Computed values

With HSE06, we obtain for PdGeO4 [Cmmm, #65] a computed E_g (direct) of 0.83 eV.
Calculations on Ba2Ag3Al5 [Ibam, #72] with r²SCAN yield a plasma energy of 3.17 eV, an rms band velocity at the Fermi level of 4.46 ×10⁵ m/s, an electrical resistivity times electron MFP of 23.3 ×10⁻¹⁶ Ω m², a smallest principal plasma frequency of 2.73 eV, a max. plasma freq. of 3.56 eV and a resistivity–mean free path product along the best axis of 18.1 ×10⁻¹⁶ Ω m².
Calculations on Ag2Be2SnS5 [P1, #1] with r2SCAN+rVV10 yield a computed E_g (direct) of 1.59 eV.
With r²SCAN, we obtain for La2PdZn2 [C2/m, #12] a hyperbolic spectral bandwidth Δ(ħω) of 0.00 eV and an average imaginary part of the interband relative permittivity (800–2500 nm) of 49.